AlLa2O6Ru (C2/m); RPBE (remark: another spin order may be lower); total magnetic moment: 1.00 μB per formula unit
FeNiB (Ima2); r2SCAN+rVV10; total magnetic moment: 2.68 μB per formula unit
B4Fe2NiOs (Pm); PBE (remark: another spin order may be lower); total magnetic moment: 2.30 μB per formula unit
AgF11FeZr2 (C2/m); r2SCAN (remark: other calculations of this phase find no net moment); total magnetic moment: 4.00 μB per formula unit
gadolinium orthogallate (Pnma); HSE06; total magnetic moment: 0.00 μB per formula unit
EuFe6In6 (Immm); PBE+U (remark: another spin order may be lower); total magnetic moment: 5.29 μB per formula unit
PbSe (I4/m); r2SCAN+rVV10; total magnetic moment: 0.00 μB per formula unit
NaPSn (P63mc); optB86b-vdW; total magnetic moment: 0.00 μB per formula unit
FeSiY (P4/nmm); r2SCAN; total magnetic moment: 2.60 μB per formula unit
B8Ba4O24TiZr3 (R-3c); r2SCAN+rVV10; total magnetic moment: 0.00 μB per formula unit
Ba3Al6Ge2O16 (P1); r2SCAN; total magnetic moment: 0.00 μB per formula unit
Sr2MnZrO6 (R-3); r2SCAN; total magnetic moment: 0.00 μB per formula unit
NaYV3O8 (P3m1); r2SCAN (remark: another spin order may be lower); total magnetic moment: 3.00 μB per formula unit
Pd17Sr5Y2 (Cmm2); r2SCAN; total magnetic moment: 0.00 μB per formula unit
TlLa2O2 (I4/mmm); r2SCAN; total magnetic moment: 0.00 μB per formula unit
monoclinic wolframite scandium niobate; PBEsol; total magnetic moment: 0.00 μB per formula unit
BiSb2Te4 (R-3m); r2SCAN+rVV10; total magnetic moment: 0.00 μB per formula unit
IrO7Sc3 (C2221); r2SCAN; total magnetic moment: 0.00 μB per formula unit
olivine lithium iron arsenate (Pnma); LDA (remark: not the ground state); total magnetic moment: 4.01 μB per formula unit
AsBrO (Pbcm); r2SCAN+rVV10; total magnetic moment: 0.00 μB per formula unit
L10 NiPt (P4/mmm); PBEsol; total magnetic moment: 1.00 μB per formula unit
MoS6Ta2 (P63/mcm); r2SCAN; total magnetic moment: 0.00 μB per formula unit
CaO5Sn2 (Cmcm); HSE06; total magnetic moment: 0.00 μB per formula unit
AuBaF6 (C2/m); r2SCAN+rVV10; total magnetic moment: 0.00 μB per formula unit
Cl3I4Nb3Te (P3m1); r2SCAN+rVV10; total magnetic moment: 0.00 μB per formula unit
Ba2CaLi4N6Si2 (C2/m); r2SCAN; total magnetic moment: 0.00 μB per formula unit
CuZnSi2O6 (P3m1); PBEsol (remark: another spin order may be lower); total magnetic moment: 1.01 μB per formula unit
Br2C4Cs2N4NiPd (I4/mmm); r2SCANh (remark: another spin order may be lower); total magnetic moment: 2.00 μB per formula unit
Na2Ge3O7 (Cmc21); r2SCAN+rVV10; total magnetic moment: 0.00 μB per formula unit
AuSr2Tl (Fm-3m); r2SCAN; total magnetic moment: 0.00 μB per formula unit
K10Co4O9 (P1); r2SCAN; total magnetic moment: 0.00 μB per formula unit
CdI2-type cobalt(II) bromide; vdW-DF2 (remark: other calculations of this phase find no net moment); total magnetic moment: 3.0 μB per formula unit